| Compound | Space group | Theory | Result |
|---|---|---|---|
| Ba₃CaFe₂O₉ | P3̄m1 | DFT-PBEsol | volume of the conventional unit cell (Z = 1) 191.9 Å³; volume per atom 12.79 Å³ |
| TiAg₂ | P4/nmm | DFT-HSE06 | volume of the conventional unit cell (6 atoms) 104.8 Å³; volume per atom 17.47 Å³ |
| Cs9SbTe3 | P4/mmm | r²SCAN+rVV10 | volume of the conventional unit cell 710.6 Å³; number of formula units Z 1; volume per atom 54.66 Å³ |
| Rb₂K₂Ni₃O₆ | C2/m | PBE+U | volume of the conventional unit cell 459.2 Å³; number of atoms in the cell 26 |
| In₂B₂PAs₃ | P4̄m2 | DFT-r2SCAN | volume of the conventional unit cell 158.0 Å³; number of atoms in the cell 8 |
| In2GaAlN4 | R3m | GFN1-xTB (tight binding) | volume of the conventional unit cell (hexagonal axes, 24 atoms) 356.5 Å³; volume per atom 14.85 Å³ |
| Heusler Ni2ZrIn | Fm-3m | DFT-r2SCAN | volume of the conventional unit cell 246.4 Å³; number of atoms in the cell 16 |
| CuSc₂O₄ | I4/mmm | r²SCAN+rVV10 | volume of the conventional unit cell (Z = 2) 149.5 Å³ |
| CuZrPO5 | C2/c | MACE-MPA-0 (machine-learned potential) | volume of the conventional unit cell 436.4 Å³; number of formula units Z 4 |
| Ga₃PSe₃ | Pc | r²SCAN+rVV10 | volume of the conventional unit cell (14 atoms) 323.7 Å³; volume per atom 23.12 Å³ |
| TiTaAlC | P6̄m2 | DFT-r2SCAN | volume of the conventional unit cell 112.0 Å³; number of formula units Z 2 |
| Na₂SO₄ | Fddd | DFT-r2SCAN | volume of the conventional unit cell (112 atoms) 1383 Å³ |
| AuAg₂PdIn | R3m | DFT-r2SCAN | volume of the conventional unit cell (hexagonal axes, Z = 3) 268.8 Å³ |
| ScBiAl₂O₆ | R3 | DFT-PBEsol | volume of the conventional unit cell (hexagonal axes, 30 atoms) 311.4 Å³ |
| LiV(OH)₆ | R3 | r²SCAN+U+rVV10 | volume of the conventional unit cell (hexagonal axes, Z = 3) 311.2 Å³ |
| Ca3Ga2P4 | C2/c | DFT-HSE06 | volume of the conventional unit cell 804.6 Å³; number of atoms in the cell 36 |
| Nb2CoRh5 | I4/mmm | DFT-HSE06 | volume of the conventional unit cell 221.3 Å³; number of formula units Z 2 |
| HfZrI6 | P-62m | r²SCAN+rVV10 | volume of the conventional unit cell 607.5 Å³; number of formula units Z 2 |
| Pa₈Ni₆In | R3̄ | DFT-HSE06 | volume of the conventional unit cell (hexagonal axes) 878.4 Å³; number of atoms in the cell 45; volume per atom 19.52 Å³ |
| LaPtCu₄ | P6̄m2 | DFT-HSE06 | volume of the conventional unit cell 99.84 Å³; number of atoms in the cell 6 |
| Sn2GeSi2 | R-3m | MS2 | volume of the conventional unit cell (hexagonal axes) 776.8 Å³; number of atoms in the cell 30; volume per atom 25.89 Å³ |
| CsFeO2 | Ima2 | DFT-PBE | volume of the conventional unit cell (16 atoms) 300.0 Å³; volume per atom 18.75 Å³ |
| K2PtAs2Se6 | P-3 | r²SCAN+rVV10 | volume of the conventional unit cell (11 atoms) 293.5 Å³ |
| Cu₂CoGeS₄ | I4̄2m | DFT-PBE | volume of the conventional unit cell 294.4 Å³; number of formula units Z 2 |